Computed values

tetragonal Ca$_2$Ba$_2$Sb$_2$O [I4/mmm], p-type transport by HSE06 + SOC → peak thermoelectric power factor per relaxation time at 300 K 3.9 ×10¹⁰ W/(m K² s), peak thermoelectric power factor per relaxation time at 600 K 9.1 ×10¹⁰ W/(m K² s), peak thermoelectric power factor per relaxation time at 900 K 15 ×10¹⁰ W/(m K² s)
Cd3ZnO4 [Pmn21], holes by HSE06 + SOC → peak thermoelectric power factor per relaxation time at 300 K 11 ×10¹⁰ W/(m K² s), peak thermoelectric power factor per relaxation time at 600 K 33 ×10¹⁰ W/(m K² s), peak thermoelectric power factor per relaxation time at 900 K 52 ×10¹⁰ W/(m K² s)
Ba2Lu2O5 [P4/mmm], electrons by HSE06 + SOC → peak thermoelectric power factor per relaxation time at 300 K 3.4 ×10¹⁰ W/(m K² s), peak thermoelectric power factor per relaxation time at 600 K 9.3 ×10¹⁰ W/(m K² s), peak thermoelectric power factor per relaxation time at 900 K 17 ×10¹⁰ W/(m K² s)
monoclinic Mo$_2$YCsO$_8$ [P2/c], conduction-band electrons by HSE06 + SOC → peak thermoelectric power factor per relaxation time at 300 K 7.0 ×10¹⁰ W/(m K² s), peak thermoelectric power factor per relaxation time at 600 K 12 ×10¹⁰ W/(m K² s), peak thermoelectric power factor per relaxation time at 900 K 14 ×10¹⁰ W/(m K² s)
rhombohedral Al$_2$SrSb$_2$ [R$\bar{3}$m], conduction-band electrons by HSE06 + SOC → peak thermoelectric power factor per relaxation time at 300 K 15 ×10¹⁰ W/(m K² s), peak thermoelectric power factor per relaxation time at 600 K 40 ×10¹⁰ W/(m K² s), peak thermoelectric power factor per relaxation time at 900 K 67 ×10¹⁰ W/(m K² s)
rhombohedral Cd$_5$Te$_4$S [R3m], p-type transport by r2SCAN + SOC (remark: The undoped crystal's own electrons and holes change the coefficient by 10 μV/K or more up to 10¹⁸ per cm³ at 600 K and up to 10¹⁹ at 900 K, and the second set's often at heavier doping and lower temperature too. Those values hang on the gap, and on giving electrons and holes the same relaxation time. r2SCAN usually makes a gap too narrow. HSE06 gives these bands a gap of 0.84 eV) → peak thermoelectric power factor per relaxation time at 600 K 10 ×10¹⁰ W/(m K² s), peak thermoelectric power factor per relaxation time at 900 K 20 ×10¹⁰ W/(m K² s)
Aurivillius-phase Ta$_2$Bi$_2$BaO$_9$ [I4/mmm], p-type transport by HSE06 + SOC → peak thermoelectric power factor per relaxation time at 300 K 8.0 ×10¹⁰ W/(m K² s), peak thermoelectric power factor per relaxation time at 600 K 20 ×10¹⁰ W/(m K² s), peak thermoelectric power factor per relaxation time at 900 K 29 ×10¹⁰ W/(m K² s)
Cs2AgTaS4 [Fddd], holes by HSE06 + SOC → peak thermoelectric power factor per relaxation time at 300 K 16 ×10¹⁰ W/(m K² s), peak thermoelectric power factor per relaxation time at 600 K 28 ×10¹⁰ W/(m K² s), peak thermoelectric power factor per relaxation time at 900 K 38 ×10¹⁰ W/(m K² s)
beta-Sn2P2O7 [P-1], holes by HSE06 + SOC (remark: The holes are so heavy that they may hop rather than move in bands, which the calculation assumes) → peak thermoelectric power factor per relaxation time at 300 K 3.0 ×10¹⁰ W/(m K² s), peak thermoelectric power factor per relaxation time at 600 K 3.2 ×10¹⁰ W/(m K² s), peak thermoelectric power factor per relaxation time at 900 K 4.3 ×10¹⁰ W/(m K² s)
cubic RhThSb [F$\bar{4}$3m], p-type transport by HSE06 + SOC → max. power factor/τ (Seebeck magnitude ≥ 100 μV/K, T = 300 K) 14 ×10¹⁰ W/(m K² s)
triclinic Ca$_3$BaSi$_{10}$O$_6$N$_{12}$ [P1], conduction-band electrons by r2SCAN + SOC → peak thermoelectric power factor per relaxation time at 300 K 4.7 ×10¹⁰ W/(m K² s), peak thermoelectric power factor per relaxation time at 600 K 9.7 ×10¹⁰ W/(m K² s), peak thermoelectric power factor per relaxation time at 900 K 14 ×10¹⁰ W/(m K² s)
monoclinic Ag$_2$GeF$_6$ [P2$_1$/c], p-type transport by HSE06 + SOC (remark: The holes are so heavy that they may hop rather than move in bands, which the calculation assumes) → peak thermoelectric power factor per relaxation time at 300 K 2.4 ×10¹⁰ W/(m K² s), peak thermoelectric power factor per relaxation time at 600 K 2.1 ×10¹⁰ W/(m K² s), peak thermoelectric power factor per relaxation time at 900 K 1.8 ×10¹⁰ W/(m K² s)
4H-ZnS, p-type transport by r2SCAN + SOC → peak thermoelectric power factor per relaxation time at 300 K 10 ×10¹⁰ W/(m K² s), peak thermoelectric power factor per relaxation time at 600 K 27 ×10¹⁰ W/(m K² s), peak thermoelectric power factor per relaxation time at 900 K 46 ×10¹⁰ W/(m K² s)
monoclinic ZrHfCa$_2$N$_4$ [P2/m], p-type transport by HSE06 + SOC → max. power factor/τ (Seebeck magnitude ≥ 100 μV/K, T = 300 K) 5.8 ×10¹⁰ W/(m K² s), max. power factor/τ (Seebeck magnitude ≥ 100 μV/K, T = 600 K) 17 ×10¹⁰ W/(m K² s)
monoclinic Bi$_2$Ba$_2$O$_2$Se$_3$ [C2/m], p-type transport by HSE06 + SOC → peak thermoelectric power factor per relaxation time at 300 K 9.6 ×10¹⁰ W/(m K² s), peak thermoelectric power factor per relaxation time at 600 K 28 ×10¹⁰ W/(m K² s), peak thermoelectric power factor per relaxation time at 900 K 44 ×10¹⁰ W/(m K² s)
Ag5SbS4 [Cmc21], electrons by HSE06 + SOC → peak thermoelectric power factor per relaxation time at 900 K 23 ×10¹⁰ W/(m K² s)
orthorhombic Al$_4$As$_2$O$_9$ [Pbam], conduction-band electrons by HSE06 + SOC → peak thermoelectric power factor per relaxation time at 300 K 4.1 ×10¹⁰ W/(m K² s), peak thermoelectric power factor per relaxation time at 600 K 11 ×10¹⁰ W/(m K² s), peak thermoelectric power factor per relaxation time at 900 K 20 ×10¹⁰ W/(m K² s)
filled skutterudite Ru$_4$ThP$_{12}$, p-type transport by r2SCAN + SOC (remark: The undoped crystal's own electrons and holes change the coefficient by 10 μV/K or more up to 10¹⁸ per cm³ at 300 K, up to 10¹⁹ at 600 K and up to 10²⁰ at 900 K, and the second set's often at heavier doping and lower temperature too. Those values hang on the gap, and on giving electrons and holes the same relaxation time. r2SCAN usually makes a gap too narrow. HSE06 gives these bands a gap of 0.37 eV) → max. power factor/τ (Seebeck magnitude ≥ 100 μV/K, T = 900 K) 8.2 ×10¹⁰ W/(m K² s)
orthorhombic UBaSi$_2$O$_8$ [Cmcm], conduction-band electrons by HSE06 + SOC (remark: The electrons are so heavy that they may hop rather than move in bands, which the calculation assumes) → peak thermoelectric power factor per relaxation time at 300 K 0.28 ×10¹⁰ W/(m K² s), peak thermoelectric power factor per relaxation time at 600 K 0.34 ×10¹⁰ W/(m K² s), peak thermoelectric power factor per relaxation time at 900 K 0.47 ×10¹⁰ W/(m K² s)
orthorhombic PbCN$_2$ [Pnma], p-type transport by r2SCAN + SOC → peak thermoelectric power factor per relaxation time at 300 K 32 ×10¹⁰ W/(m K² s), peak thermoelectric power factor per relaxation time at 600 K 66 ×10¹⁰ W/(m K² s), peak thermoelectric power factor per relaxation time at 900 K 92 ×10¹⁰ W/(m K² s)
tetragonal Zn$_2$SrBaF$_8$ [I$\bar{4}$], conduction-band electrons by r2SCAN + SOC → peak thermoelectric power factor per relaxation time at 300 K 3.1 ×10¹⁰ W/(m K² s), peak thermoelectric power factor per relaxation time at 600 K 8.6 ×10¹⁰ W/(m K² s), peak thermoelectric power factor per relaxation time at 900 K 16 ×10¹⁰ W/(m K² s)
hexagonal TiLa$_3$As$_5$ [P6$_3$/mcm], p-type transport by r2SCAN + SOC (remark: The undoped crystal's own electrons and holes change the coefficient by 10 μV/K or more up to 10²¹ per cm³ at 300 K, up to 10²¹ at 600 K and up to 10²¹ at 900 K, and the second set's often at heavier doping and lower temperature too. Those values hang on the overlap, and on giving electrons and holes the same relaxation time. r2SCAN can close a real gap. HSE06 gives these bands no gap) → peak thermoelectric power factor per relaxation time at 300 K 4.3 ×10¹⁰ W/(m K² s), peak thermoelectric power factor per relaxation time at 600 K 10 ×10¹⁰ W/(m K² s), peak thermoelectric power factor per relaxation time at 900 K 15 ×10¹⁰ W/(m K² s)
monoclinic GaIn$_7$O$_{12}$ [C2/c], p-type transport by HSE06 + SOC (remark: The holes are so heavy that they may hop rather than move in bands, which the calculation assumes) → peak thermoelectric power factor per relaxation time at 300 K 14 ×10¹⁰ W/(m K² s), peak thermoelectric power factor per relaxation time at 600 K 17 ×10¹⁰ W/(m K² s), peak thermoelectric power factor per relaxation time at 900 K 17 ×10¹⁰ W/(m K² s)
monoclinic TiCuAgTe$_3$ [C2/m], p-type transport by r2SCAN + SOC (remark: The undoped crystal's own electrons and holes change the coefficient by 10 μV/K or more up to 10¹⁹ per cm³ at 300 K, up to 10²⁰ at 600 K and up to 10²⁰ at 900 K, and the second set's often at heavier doping and lower temperature too. Those values hang on the gap, and on giving electrons and holes the same relaxation time. r2SCAN usually makes a gap too narrow. HSE06 gives these bands a gap of 0.46 eV) → peak thermoelectric power factor per relaxation time at 300 K 9.4 ×10¹⁰ W/(m K² s), peak thermoelectric power factor per relaxation time at 600 K 16 ×10¹⁰ W/(m K² s), peak thermoelectric power factor per relaxation time at 900 K 26 ×10¹⁰ W/(m K² s)
tetragonal HfBaOS$_2$ [P4/mmm], p-type transport by HSE06 + SOC → max. power factor/τ (Seebeck magnitude ≥ 100 μV/K, T = 300 K) 11 ×10¹⁰ W/(m K² s)
rock-salt BaO, conduction-band electrons by HSE06 + SOC → peak thermoelectric power factor per relaxation time at 300 K 11 ×10¹⁰ W/(m K² s), peak thermoelectric power factor per relaxation time at 600 K 30 ×10¹⁰ W/(m K² s), peak thermoelectric power factor per relaxation time at 900 K 54 ×10¹⁰ W/(m K² s)
monoclinic Al$_{10}$PtBa$_3$O$_{20}$ [C2/m], conduction-band electrons by r2SCAN + SOC (remark: The electrons are so heavy that they may hop rather than move in bands, which the calculation assumes) → peak thermoelectric power factor per relaxation time at 300 K 0.56 ×10¹⁰ W/(m K² s), peak thermoelectric power factor per relaxation time at 600 K 0.40 ×10¹⁰ W/(m K² s), peak thermoelectric power factor per relaxation time at 900 K 0.53 ×10¹⁰ W/(m K² s)
LiSbS2 [C2/c], electrons by HSE06 + SOC → peak thermoelectric power factor per relaxation time at 300 K 20 ×10¹⁰ W/(m K² s), peak thermoelectric power factor per relaxation time at 600 K 55 ×10¹⁰ W/(m K² s), peak thermoelectric power factor per relaxation time at 900 K 95 ×10¹⁰ W/(m K² s)
Bi4Ti3O12 [I4/mmm], electrons by r2SCAN + SOC → max. power factor/τ (Seebeck magnitude ≥ 100 μV/K, T = 300 K) 2.8 ×10¹⁰ W/(m K² s), max. power factor/τ (Seebeck magnitude ≥ 100 μV/K, T = 600 K) 8.8 ×10¹⁰ W/(m K² s)
triclinic SrS$_2$O$_7$ [P$\bar{1}$], conduction-band electrons by HSE06 + SOC → peak thermoelectric power factor per relaxation time at 300 K 3.2 ×10¹⁰ W/(m K² s), peak thermoelectric power factor per relaxation time at 600 K 9.2 ×10¹⁰ W/(m K² s), peak thermoelectric power factor per relaxation time at 900 K 16 ×10¹⁰ W/(m K² s)
tetragonal SnBeCu$_2$Te$_4$ [I$\bar{4}$], conduction-band electrons by r2SCAN + SOC (remark: The undoped crystal's own electrons and holes change the coefficient by 10 μV/K or more up to 10¹⁸ per cm³ at 300 K, up to 10¹⁹ at 600 K and up to 10²⁰ at 900 K, and the second set's often at heavier doping and lower temperature too. Those values hang on the gap, and on giving electrons and holes the same relaxation time. r2SCAN usually makes a gap too narrow. HSE06 gives these bands a gap of 0.57 eV) → peak thermoelectric power factor per relaxation time at 300 K 5.7 ×10¹⁰ W/(m K² s), peak thermoelectric power factor per relaxation time at 600 K 17 ×10¹⁰ W/(m K² s), peak thermoelectric power factor per relaxation time at 900 K 29 ×10¹⁰ W/(m K² s)
Li3AlH6 [R-3], holes by r2SCAN + SOC → peak thermoelectric power factor per relaxation time at 300 K 23 ×10¹⁰ W/(m K² s), peak thermoelectric power factor per relaxation time at 600 K 53 ×10¹⁰ W/(m K² s), peak thermoelectric power factor per relaxation time at 900 K 79 ×10¹⁰ W/(m K² s)